First-principles data

formula & space group & theory & states at Fermi level with spin-orbit coupling [per eV per atom] \\
\hline
orthorhombic Ba$_8$Pt$_5$ intermetallic & #38 & DFT (r2SCAN) & 0.47 \\
orthorhombic lanthanum platinum antimonide (La$_2$Pt$_3$Sb) & #69 & DFT (r2SCAN) & 0.24 \\